According to HSE06, InGa5ScN7 [R3m] has a volume of the unit cell (hexagonal axes) of 519.0 Å³ and a number of formula units Z of 3.